Calculated properties

r²SCAN gives orthorhombic Cu3CoLa2 in Pmm2 a log moment slope with log volume of 1.22 and a hydrostatic bulk modulus of 68.7 GPa. r²SCAN gives monoclinic Eu2GeOsO8 in C2 a log moment slope with log volume of 0.01.